Computed values

Task: estimate the DFT-PBEsol result for the (010) surface plane of orthorhombic HLiNd$_{2}$O$_{3}$ in No. 71 (7.3 Å film).
Answer: maximum spin magnetic moment on a single atom 2.854 Bohr magnetons

Task: estimate the DFT-PBEsol result for KFeMo2O8 in P-3m1.
Answer: maximum spin magnetic moment on a single atom 3.883 Bohr magnetons